DFT results

- film of a-Hf0.6Mg0.4O1.6 on GaN: dielectric-dependent PBE0 (remark: a learned potential made the glass) theoretical insulator gap 6.239 eV